- B20 PtAl (P213): DFT (LDA) (remark: doubtful: it includes the strain energy of another functional's geometry) ΔEf -1.07 eV atom⁻¹; vs experiment: formation enthalpy -1.04 eV/atom (298 K)
- rhombohedral BaBi2Al2O7 (R32): DFT (r2SCAN) clamped-ion dielectric permittivity ε(∞) 3.37, lattice contribution to the static dielectric constant 8.15, n 1.84, birefringence Δn 0.121, optical reflectivity at photon energies below Eg 0.087, electronic polarizability αe 22.4 Å³ per formula unit
- monoclinic MnTiVSe4 (Cm): hybrid DFT (HSE06) calculated min. direct gap 1.04 eV
- triclinic C7H9CuNO7P2 (P-1): r2SCAN+rVV10 shifted to the HSE06 gap long-wavelength limit of the optical refractive index n∞ 1.75, clamped-ion dielectric permittivity ε(∞) 3.06, optical constant n at 589 nm 1.78, birefringence Δn at long wavelengths 0.143, 589 nm birefringence 0.153, Abbe number 30
- orthorhombic NbW4Mo3 (Pmmm): DFT (r2SCAN) mean Bader basin volume V_Bader of Nb 13.7 Å³, mean Bader basin volume V_Bader of W 17.2 Å³, mean Bader basin volume V_Bader of Mo 15.2 Å³
- triclinic Nb2V5W4 (P-1): DFT (r2SCAN) (remark: metallic, and in good metals electrons carry most of the heat) Pugh's ductility index (B/G) 3.47, speed of longitudinal sound waves 5.19 km/s, transverse elastic wave velocity vt 2.37 km/s, mean acoustic wave velocity 2.67 km/s, ΘD 321 K, minimal lattice thermal conductivity (k_min) 0.90 W/(m K)
- tetragonal Ti3Rh4Ni (P4/mmm): PET-OMat-S (machine-learned potential) Hill shear modulus 56.81 GPa, Young's modulus (Voigt–Reuss–Hill average) 154.8 GPa, elastic constant C11 248.7 GPa, elastic constant C12 136.4 GPa, elastic constant C13 172.6 GPa, elastic constant C33 232.8 GPa
- C30H28N6NiO4S2 (P-1): r2SCAN+rVV10 N 2p electron count per atom (filled states) 3.4, mean energy of the filled nitrogen 2p states measured from the valence band edge -5.74 eV, H 1s electron count per atom (filled states) 0.6, mean energy of the filled hydrogen 1s states measured from the valence band edge -6.83 eV, Ni 3d electron count per atom (filled states) 8.6, mean energy of the filled nickel 3d states measured from the valence band edge -1.30 eV
- monoclinic lithium propionate (P21/c): hybrid DFT (HSE06) calculated min. direct gap 7.07 eV, calculated SOC-corrected band gap 7.07 eV
- tetragonal Rb4Hg3Cl10 (I4/mmm): r2SCAN+rVV10 Bader partial charge averaged over Rb sites 0.89 e, Bader partial charge averaged over Hg sites 0.95 e, Bader partial charge averaged over Cl sites -0.64 e
- tetragonal BiNiPtO6 (P42nm): r2SCAN+U bismuth electric field gradient (Vzz) 18.5 ×10²¹ V/m², asymmetry parameter η of the Bi EFG tensor 0.06, magnitude of CQ(Bi) 189 MHz, max. NQR freq. (Bi) 31.4 MHz, nickel electric field gradient (Vzz) -0.94 ×10²¹ V/m², asymmetry parameter η of the Ni EFG tensor 0.77
- orthorhombic disilicon dinitride oxide (Cmc21), substitutional Sc on the Si site (Sc_Si): r2SCAN with HSE06 band edges (remark: further charges may be stable) ZPL energy for electron capture by the 0 charge state 5.21 eV, lattice reorganization energy λ (e⁻ capture, initial q = 0) 1.07 eV, mean energy of the phonons coupled to electron capture by a center of charge 0 85 meV, lower limit of the Huang-Rhys parameter for electron capture at q = 0 12.6, classical CC-diagram barrier to nonradiative electron trapping by a defect of charge 0 3.99 eV, Eem (radiative e⁻ capture, initial charge 0) 4.14 eV
- cubic In4BiSb3 (P-43m): LAK (remark: doubtful: it includes the strain energy of another functional's geometry) mixing energy relative to InSb and InBi in the F-43m structure 5.741 meV/atom
- monoclinic La2Ge2VN5 (P21): DFT (r2SCAN) total magnetic moment per atom 0.00 Bohr magnetons per atom
- monoclinic LaLu3O6 (Cm): MACE-MPA-0 (machine-learned potential) ΔEf -3.70 eV atom⁻¹
- monoclinic AgZn2Te3 (Cc): r2SCAN+rVV10 minimum zinc–tellurium bond distance d_min 2.61 Å, minimum silver–tellurium bond distance d_min 2.71 Å